Simulation summary

- IrTaO4 in I41md: r²SCAN self-trapping energy of the electron polaron 0.13 eV, self-trapped electron level depth 0.84 eV